Calculated properties

YMn3Ga4O12 (Im-3) by PBEsol (remark: not the ground state) => V/N 9.9 Å3/atom
Ca$_2$Zn$_3$Ga (#8) by r2SCAN => plasma frequency 4.2 eV, ⟨v_F²⟩^(1/2) 0.62 ×10⁶ m/s, DOS at E$_F$ summed over both spin channels 0.36 per eV per atom, electron–phonon mass-enhancement parameter λ 0.34, transport electron-phonon coupling constant 0.35, λ$_{tr}$-weighted median phonon energy 14 meV
Ga$_2$AlP$_2$As (#156), point defect P$_{\mathrm{As}}^{0}$ (next to 1 Al and 3 Ga), 36-atom cell by DD-r2SCANH => calculated widest gap in the density of states around E$_F$ 2.229 eV, calculated highest occupied to lowest unoccupied eigenvalue gap 2.229 eV
KTlO (C2/m) by r2SCAN => Pugh's ductility index (B/G) 1.80, longitudinal elastic wave velocity (v$_l$) 2.65 km s⁻¹, shear wave velocity 1.50 km s⁻¹, average sound speed v$_{avg}$ 1.67 km s⁻¹, Debye temperature 173 K, amorphous limit of the lattice thermal conductivity 0.38 W m-1 K-1
P6$_3$/mmc palladium monotelluride (10-10) on a P4mm lead titanate (100) substrate by r2SCAN+rVV10 => shortest film–substrate distance 3.00 angstrom, interface dipole potential -0.0837 eV
I4/mmm KrF2(101) on P63/mmc WSe2(0001), fit 2 by r2SCAN+rVV10 => work of separation 0.235 J m⁻², shortest film–substrate distance 2.94 angstrom, interface dipole potential 0.849 eV
Eu$_7$H$_{12}$Cl$_2$ (#174) by r2SCAN => magnetic moment 2.33 μB per atom
SrCaV$_2$O$_7$ (#5) by r2SCANh => calculated E$_g$ 4.65 eV
RbK2Zn2F7 (No. 139) by r2SCAN => root-mean-square displacement of fluorine along the c axis at 298 K 0.114 angstrom, 298 K rms displacement ⟨u_⊥c²⟩^(1/2) of fluorine atoms 0.122 angstrom
AgMg$_2$InSe$_4$ (#121), (110)-oriented surface, AgInSe$_2$ termination above Mg$_2$Se$_2$, from the bulk band edges by r2SCAN+rVV10 => CBM depth below vacuum 4.48 eV
Mg$_6$GeSb (#129) by vdW-DF-cx => V/N 24.0 Å3/atom
InAl$_2$F$_9$ (#150) by r2SCAN => vibrational free energy F$_{vib}$ at T = 50 K 64 meV atom⁻¹, vibrational free energy F$_{vib}$ at T = 100 K 62 meV atom⁻¹, vibrational free energy F$_{vib}$ at T = 200 K 53 meV atom⁻¹, vibrational free energy F$_{vib}$ at T = 298 K 37 meV atom⁻¹, vibrational free energy F$_{vib}$ at T = 600 K -51 meV atom⁻¹, vibrational free energy F$_{vib}$ at T = 1000 K -224 meV atom⁻¹